Simulation summary

1. Ba5In4Te4S7 (space group Imm2): DFT-HSE06 conventional cell volume (Z = 2) 1288 Å³, volume per atom 32.19 Å³
2. zinc metasilicate (space group No. 12): DFT-PBE unit-cell volume 196.1 Å³, number of formula units Z 4
3. Mo4BP3 (space group No. 194): DFT-PBEsol cell volume V 215.0 Å³, number of formula units Z 2
4. vanadium tungsten ruthenium silicide V2WRu3Si3 (space group No. 38): DFT-PBEsol unit cell volume 242.3 Å³, number of formula units Z 2
5. Pd-Ni compound PdNi (space group No. 166): DFT-PBEsol unit cell volume (hexagonal axes, Z = 3) 76.19 Å³
6. NaGeO5As (space group No. 15): DFT-PBEsol unit-cell volume (Z = 4) 357.8 Å³, volume per atom 11.18 Å³
7. MoFeLaCaO6 (space group No. 7): r2SCAN+U conventional cell volume 243.6 Å³, number of formula units Z 2, volume per atom 12.18 Å³
8. copper palladium telluride CuPd5Te8 (space group No. 216): r2SCAN+rVV10 cell volume 1390 Å³, number of atoms in the cell 56, volume per atom 24.83 Å³